Calculated properties

According to N12, AuInSn$_{2}$ intermetallic (P4/mmm) has a unit cell volume of 94.47 Å³, a number of atoms in the cell of 4 and a volume per atom of 23.62 Å³. According to r²SCAN+rVV10, GeSe3 (P-1) has a cell volume of 235.8 Å³ and a number of atoms in the cell of 8. At the DFT (LDA) level, Al2Ga3N3P2 (R3m) shows a cell volume V (hexagonal axes, 30 atoms) of 425.9 Å³. At the DFT (r2SCAN) level, RbK3Na2As2 (P3m1, #156) shows a unit cell volume of 265.8 Å³ and a number of formula units Z of 1. At the DFT (LDA) level, HgGeSb2 (R3m) shows a cell volume (hexagonal axes, 12 atoms) of 371.0 Å³ and a volume per atom of 30.92 Å³. At the DFT (r2SCAN) level, Cu$_{3}$Ge$_{2}$Si$_{3}$P$_{6}$ (I$\bar{4}$3m) shows a cell volume (56 atoms) of 954.8 Å³. According to DFT (r2SCAN), CrAl3 (C2/m) has a unit cell volume (Z = 8) of 473.6 Å³. According to rigid-ion Morse (force field), ZrSiO$_{4}$ (Imm2) has a unit cell volume of 603.5 Å³, a number of formula units Z of 4 and a volume per atom of 25.15 Å³.